Mg4Ni6Ge2AsO16 (C2/m) / DFT-r2SCAN / unit-cell volume (Z = 2) 575.9 Å³ / volume per atom 9.930 Å³
aluminium nitride / PET-MAD-S 1.6 (machine-learned potential) / unit cell volume (Z = 2) 41.62 Å³
tetragonal Ag4Zn3 (#139) / r2SCAN+rVV10 / cell volume (Z = 2) 217.8 Å³
rhombohedral Hf2Mn3Ga (#166) / PET-OMat-S (machine-learned potential) / volume of the conventional unit cell (hexagonal axes) 262.3 Å³ / number of atoms in the cell 18
cubic HfTi3N4 (#221) / DFT-r2SCAN / unit cell volume 80.88 Å³ / number of formula units Z 1
rhombohedral Al2PSb (#160) / DFT-PBE / cell volume V (hexagonal axes) 303.2 Å³ / number of formula units Z 3
rhombohedral CdAsP (#160) / DFT-PBEsol / conventional cell volume (hexagonal axes) 180.5 Å³ / number of atoms in the cell 9 / volume per atom 20.05 Å³
monoclinic GaAlO3 (#8) / DFT-PBE / conventional cell volume 206.9 Å³ / number of formula units Z 4
monoclinic Zn6AlGa3O12 (#6) / SevenNet-l3i5 (machine-learned potential) / unit-cell volume 251.2 Å³ / number of formula units Z 1
orthorhombic diindium tritelluride (#44) / DFT-PBE / unit-cell volume (10 atoms) 381.1 Å³ / volume per atom 38.11 Å³
monoclinic Sr2Pt13Au4 (#12) / DFT-r2SCAN / cell volume V (38 atoms) 681.0 Å³ / volume per atom 17.92 Å³
LiAlC (F-43m) / PET-OMAD-S (machine-learned potential) / volume of the conventional unit cell (Z = 4) 117.4 Å³